Computed values

At the r2SCAN + spin-orbit coupling level, Ge4SeS3 (Pm) (remark: The undoped crystal's own electrons and holes change the coefficient by 10 μV/K or more up to 10¹⁹ per cm³ at 900 K, and the second set's often at heavier doping and lower temperature too. Those values hang on the gap, and on giving electrons and holes the same relaxation time. r2SCAN usually makes a gap too narrow. HSE06 gives these bands a gap of 1.05 eV) shows an intrinsic S(600 K) along the σ_max axis of -143 μV K⁻¹, an intrinsic S(900 K) along the σ_max axis of -45 μV K⁻¹, a Seebeck coefficient α without doping (second most conductive axis, T = 600 K) of 109 μV K⁻¹, a Seebeck coefficient α without doping (second most conductive axis, T = 900 K) of 29 μV K⁻¹ and a S (undoped, third-best conducting axis, 900 K) of -149 μV K⁻¹.
At the r2SCAN level, the (10-10) surface plane of Sn6NiBa2 (P-3m1) shows a NH3 adsorption energy ΔE_ads in the molecular state from r2SCAN of -0.62 eV.
According to PBEsol, Mg_W in Al5W (P6322) (site fraction 1/8) has a N(E) within ~0.4 eV of EF of 0.271 states/eV per atom.
According to r2SCAN+rVV10 with HSE06 band edges, Hf vacancy in KAgHfTe2Se (P21/m) (remark: further charges may be stable) has a no. of unpaired electrons for defect charge 0 of 0.00 and a no. of unpaired electrons for defect charge -3 of 1.
According to r2SCAN+rVV10, cubic TiN(100) with an ε-Cu15Si4(100) overlayer has an ideal work of separation (W_sep) of 1.69 J m-2, a closest atomic contact across the interface of 1.94 Å and a Φ(Cu15Si4) − Φ(TiN) of 1.88 eV.
At the WC level, Au3Sr2Ge (R-3m) shows a N(E) within ~0.2 eV of EF of 0.411 states/eV per atom.
At the r2SCAN level, PtAc2CsO5 (P4/mbm) shows a magnitude of the Pt spin magnetic moment with spin-orbit coupling of 0.26 Bohr magnetons.
At the r2SCAN level, SnPd12Sb3 (P4/mmm) shows a colour parameter L* of 85, a CIELAB a* of 1, a color parameter b* of 4 and a chroma in the CIE L*a*b* colour space of 4.